MoCo₃Ni₃ in P2₁/m by r²SCAN (remark: the magnetic order is undecided) → total spin moment per formula unit 5.44 μB